rhombohedral CaSnO₃ (space group R3̄) / DFT (PBEsol) / unit-cell volume (hexagonal axes, 30 atoms) 401.3 Å³ / volume per atom 13.38 Å³
normal spinel Mg₂SnO₄ / MACE-MPA-0 (machine-learned potential) / unit-cell volume (56 atoms) 650.8 Å³
monoclinic Ag₂HgGeSe₂Te₂ (space group C2) / DFT (PBEsol) / unit-cell volume 456.7 Å³ / number of atoms in the cell 16
tetragonal MgZn₂O₃ (space group I4̄m2) / rigid-ion Morse (force field) / unit-cell volume (Z = 2) 141.7 Å³
orthorhombic CsOH (space group Cmc2₁) / optB86b-vdW / unit-cell volume (Z = 4) 216.8 Å³
tetragonal WSi (space group P4/nmm) / DFT (PBEsol) / unit-cell volume (4 atoms) 55.70 Å³
Sc6Ir5Pd (space group Cmmm) / r2SCAN meta-GGA / unit-cell volume 402.2 Å³ / number of atoms in the cell 24
trigonal In₄P₂BiSb (space group P3m1) / PET-OMat-S (machine-learned potential) / unit-cell volume 257.3 Å³ / number of formula units Z 1
L12 ScPd₃ (space group Pm3̄m) / MACE-MPA-0 (machine-learned potential) / unit-cell volume (4 atoms) 65.64 Å³ / volume per atom 16.41 Å³
hexagonal BaSrO₂ (space group P6₃/mmc) / HSEsol / unit-cell volume 144.9 Å³ / number of formula units Z 2
monoclinic Ga₂Al₃As₅ (space group Cm) / HSE06 hybrid DFT / unit-cell volume 458.9 Å³ / number of formula units Z 2
orthorhombic TaSbO₅ (space group Cmcm) / DFT (PBE) / unit-cell volume (28 atoms) 520.4 Å³ / volume per atom 18.59 Å³
cubic antiperovskite Ca₃NSb / PBE+D4 / unit-cell volume 113.8 Å³ / number of atoms in the cell 5
monoclinic DyWO₄ (space group P2/c) / HSE06+D3 / unit-cell volume 141.8 Å³ / number of atoms in the cell 12
rhombohedral PbSnPo₂ (space group R3̄m) / r2SCAN meta-GGA / unit-cell volume (hexagonal axes) 429.5 Å³ / number of formula units Z 3 / volume per atom 35.79 Å³
orthorhombic GaB₃N₄ (space group Imm2) / r²SCAN+D3(BJ) / unit-cell volume (Z = 2) 166.9 Å³